First-principles data

| formula | method | result |
|---|---|---|
| 2H-AlN layer (10 µm, 2e16 cm⁻³ doping) | VASP (mBJ) | breakdown voltage VB 5380 V; peak E-field at breakdown 7.56 MV/cm; decimal logarithm of the current density due to tunnelling at breakdown -8.69 A/cm²; electron drift velocity vn at electrical breakdown 0.702 10⁷ cm/s |
| 2H-SiC layer (8 µm, 3e16 cm⁻³ doping) | VASP (PBE) | breakdown voltage VB 332 V; impact ionization (II) threshold for holes 3.66 eV |